1. KGaSnS4 (I-4): GGA-PBEsol cell volume (Z = 2) 389.0 Å³, volume per atom 27.79 Å³
2. CaZn2O3 (No. 156): GGA-PBEsol cell volume 81.03 Å³, number of formula units Z 1, volume per atom 13.50 Å³
3. Ba2LaCu3O6 (No. 123): r²SCAN cell volume 182.6 Å³, number of formula units Z 1
4. MgZn2S3 (No. 160): r²SCAN cell volume (hexagonal axes, Z = 3) 369.8 Å³
5. Sr2HfTaO6 (I4/m): AM05 cell volume (20 atoms) 265.4 Å³
6. NiCu3 (No. 47): LDA cell volume 42.56 Å³, number of atoms in the cell 4, volume per atom 10.64 Å³
7. RbBr3 (Pnma): r2SCAN+rVV10 cell volume (16 atoms) 544.3 Å³
8. Li2Ga2PbSn (No. 186): GGA-PBE cell volume 274.8 Å³, number of atoms in the cell 12
9. Ru2PdPtO8 (No. 71): GGA-PBEsol cell volume (24 atoms) 253.1 Å³
10. Ge7C (P-43m): PET-OMat-S (machine-learned potential) cell volume 164.0 Å³, number of formula units Z 1
11. RhAgTe4 (No. 10): r2SCAN+rVV10 cell volume 157.2 Å³, number of formula units Z 1
12. HgZnO2 (No. 166): r²SCAN cell volume (hexagonal axes) 161.4 Å³, number of formula units Z 3
13. Pu2Fe (No. 189): GGA-PBEsol (remark: doubtful) cell volume (Z = 3) 173.1 Å³
14. HfZr2TaN4 (No. 156): r²SCAN cell volume 92.25 Å³, number of formula units Z 1, volume per atom 11.53 Å³
15. Ti2CoIr3 (Pmn21): GGA-PBEsol cell volume 164.5 Å³, number of atoms in the cell 12
16. Zn3SSeTe (No. 8): GGA-PBEsol cell volume (12 atoms) 275.2 Å³
17. Sm2ThS5 (Pnma): r²SCAN cell volume 739.2 Å³, number of atoms in the cell 32
18. ThIrPd (I4/mmm): r²SCAN cell volume (Z = 4) 242.4 Å³
19. HfZrO4 (P-421m): GGA-PBE cell volume 154.6 Å³, number of atoms in the cell 12
20. (H3O)2KAlF6 (No. 205): r²SCAN cell volume 636.8 Å³, number of atoms in the cell 64
21. Cs3AuS2 (No. 167): r2SCAN+rVV10 cell volume (hexagonal axes, 36 atoms) 1414 Å³
22. BaLaCuS3 (No. 63): r²SCAN cell volume (Z = 4) 606.2 Å³, volume per atom 25.26 Å³
23. RhTe (P63/mmc): GGA-PBEsol cell volume (Z = 2) 77.89 Å³
24. VPt2Ni2 (No. 12): r²SCAN cell volume 128.7 Å³, number of formula units Z 2